Calculated properties

## LiCuF5 [C2/c]
DFT-r2SCAN results
field gradient Vzz (Li): -0.029 ×10²¹ V/m²
field gradient's asymmetry (Li): 0.72
quadrupole coupling size (Li): 0.028 MHz
highest NQR line (Li): 0.015 MHz
field gradient Vzz (Cu): -7.96 ×10²¹ V/m²
field gradient's asymmetry (Cu): 0.03

## Ag2HgSnSTe3 [Cm]
DFT-PBEsol results
lattice constant a: 8.743 Å
lattice constant b: 8.919 Å
lattice constant c: 7.570 Å
density: 6.500 g/cm³
mean distance to the nearest neighbour: 2.593 Å
β of the conventional cell: 124.7 °

## Ca5ZnGa4 [P4/mmm]
DFT-r2SCAN results
nearest neighbours (Ca–Ga): 3.15 Å
nearest neighbours (Ca–Zn): 3.17 Å

## NaGaVO4 [I-4]
MACE-MPA-0 (machine-learned potential) results
lowest optical phonon at the zone centre (negative if imaginary): 122.6 cm⁻¹

## MgFe2O4 (magnesium ferrite) [Fd-3m, No. 227]
GW (G₀W₀@r²SCAN) results
theoretical least direct gap: 2.59 eV
theoretical band gap with spin-orbit coupling: 2.59 eV
quasiparticle weight at valence top: 0.66
quasiparticle weight at conduction bottom: 0.66

## RbLiCaBr4 [P21/m]
r²SCAN+rVV10 results
energy above hull: 51 meV/atom
cohesive energy: 3.54 eV/atom
density: 3.53 g/cm³

## Cd4SeS3 [R3m, No. 160], indium substituting for cadmium, Wyckoff site 3a, (x, y, z) = (0, 0, 0), atomic chemical potentials minimizing the defect formation energy
r²SCAN+rVV10 with HSE06 band edges results
formation energy with Fermi level in mid gap: -0.52 eV

## HfSiO4 (hafnium silicate) [I41/amd, No. 141], lanthanum substituting for hafnium next to phosphorus substituting for silicon
DFT-r2SCAN results
remark: La_Hf–P_Si(-4) has rearranged away from the named sites; some electrons of La_Hf–P_Si(-4) may be the host's own; La_Hf–P_Si(-4) may not be converged
metastable transition level above valence band (-3/-4): 5.35 eV

## FeV2O6 [C2/m, No. 12], for T = 300 K
r²SCAN+U results
lattice thermal conductivity within one 100 nm grain (a): 3.1 W/(m K)
lattice thermal conductivity within one 100 nm grain (b): 6.1 W/(m K)
lattice thermal conductivity within one 100 nm grain (c): 3.0 W/(m K)

## Pt2SSeTe2 [Cm, No. 8]
r²SCAN+rVV10 results
density of states within about 0.4 eV of the Fermi level: 0.291 states/eV per atom

## thiospinel Co2MnS4
DFT-r2SCAN results
net moment: 0.00 μB per atom

## Sc4RuAu3 [P4/mmm, No. 123]
DFT-r2SCAN results
absorption of a small sphere in water (400 to 700 nm): 22 μm²/μm³
absorption of a small sphere in water (700 to 1350 nm): 8.2 μm²/μm³

## Mg2ZnCdSeTe3 [Pm, No. 6]
DFT-PBEsol results
volume: 30.3 Å³ per atom

## PbSnS3 [Pnma], (010) surface, 3.9 Å film
optPBE-vdW results
surface electron affinity: 3.95 eV

## LiSr2AgO4 [P4/mmm]
DFT-HSE06 results
volume: 13.9 Å³ per atom

## KGdP2O7·2H2O [P21/c, No. 14]
DFT-r2SCAN results
field gradient Vzz (K): -2.76 ×10²¹ V/m²
field gradient's asymmetry (K): 0.29
quadrupole coupling size (K): 4.02 MHz
highest NQR line (K): 2.04 MHz
field gradient Vzz (Gd): 7.49 ×10²¹ V/m²
field gradient's asymmetry (Gd): 0.33